* KNaTe (P-62m): HSE06 hybrid DFT unit cell volume 307.7 Å³, number of formula units Z 3
* Ruddlesden-Popper Eu2TiO4: PET-OMat-S (machine-learned potential) unit cell volume (Z = 2) 189.9 Å³
* NbReO4Cl4 (Cm): r2SCAN meta-GGA unit cell volume 433.8 Å³, number of atoms in the cell 20
* zinc blende gallium nitride: DFT (PBE) unit cell volume 95.10 Å³, number of formula units Z 4, volume per atom 11.89 Å³
* MoVC2 (P-3m1): MACE-MPA-0 (machine-learned potential) unit cell volume (4 atoms) 39.90 Å³, volume per atom 9.976 Å³
* ZnAt2 (I-42d): r2SCAN meta-GGA unit cell volume 502.1 Å³, number of formula units Z 4
* Ni4O3 (Pm-3m): r2SCAN meta-GGA unit cell volume 68.18 Å³, number of atoms in the cell 7
* MnFe2Ga (Fm-3m): DFT (PBEsol) (remark: not the ground state) unit cell volume (Z = 4) 176.8 Å³, volume per atom 11.05 Å³
* ScZr2Ge2 (P4/mbm): r2SCAN meta-GGA unit cell volume 195.9 Å³, number of atoms in the cell 10
* tungsten (W): CHGNet 0.3.0 (machine-learned potential) unit cell volume 32.32 Å³, number of atoms in the cell 2
* MgZnSe2 (P3m1): DFT (PBEsol) unit cell volume 97.03 Å³, number of formula units Z 1, volume per atom 24.26 Å³
* TiAu2 (I4/mmm): RPBE unit cell volume (6 atoms) 105.9 Å³
* In2Al4AsPSb4 (Cm): MS0 unit cell volume 686.0 Å³, number of atoms in the cell 24
* Sr3Y68U2Mo11O144 (P-1): r2SCAN meta-GGA unit cell volume (Z = 1) 3110 Å³
* NaTl6In7S14 (R-3): r2SCAN meta-GGA unit cell volume (hexagonal axes) 2008 Å³, number of atoms in the cell 84
* NbCo2Al6 (Fmmm): MACE-MPA-0 (machine-learned potential) unit cell volume (36 atoms) 507.3 Å³
* Zn2TaN3 (P-3m1): HSE06+D3 unit cell volume 68.04 Å³, number of atoms in the cell 6, volume per atom 11.34 Å³
* 1T-titanium diselenide: AM05 unit cell volume (Z = 1) 66.12 Å³
* Hf4AuGeN2 (P-6m2): DFT (PBEsol) unit cell volume 121.7 Å³, number of formula units Z 1, volume per atom 15.21 Å³
* Co3AgPd2Sb6 (R-3): HSE06 hybrid DFT unit cell volume (hexagonal axes) 673.4 Å³, number of atoms in the cell 36
* TiSiC2 (P3m1): HSE06 hybrid DFT unit cell volume (Z = 1) 46.11 Å³
* KNaWO2F4 (P4/nmm): r2SCAN meta-GGA unit cell volume 295.2 Å³, number of formula units Z 2
* Sc5SbBi4 (Immm): DFT (PBEsol) unit cell volume 517.3 Å³, number of formula units Z 2
* silver antimony telluride (AgSbTe2) (Amm2): HSE06 hybrid DFT unit cell volume (8 atoms) 223.1 Å³
* Cu3Ni (Pm-3m): MACE-MPA-0 (machine-learned potential) unit cell volume (4 atoms) 46.87 Å³, volume per atom 11.72 Å³
* Hg7Se6Te (R3m): BEEF-vdW unit cell volume (hexagonal axes) 1379 Å³, number of formula units Z 3, volume per atom 32.83 Å³
* Mn2Ga4O9 (C2/c): r²SCAN+U unit cell volume 592.2 Å³, number of atoms in the cell 60
* HfZrGe2 (P4/mmm): DFT (PBE) unit cell volume 81.21 Å³, number of formula units Z 1
* CaSn2 (Fd-3m): r2SCAN meta-GGA unit cell volume 688.1 Å³, number of atoms in the cell 24
* rock salt zirconium carbide: PET-MAD-S 1.6 (machine-learned potential) unit cell volume (8 atoms) 105.4 Å³
* Be5P3 (I-4m2): r²SCAN+rVV10 unit cell volume 201.8 Å³, number of atoms in the cell 16
* ordered Sr0.5Ca0.5TiO3 (Pmn21): DFT (PBEsol) unit cell volume 229.3 Å³, number of atoms in the cell 20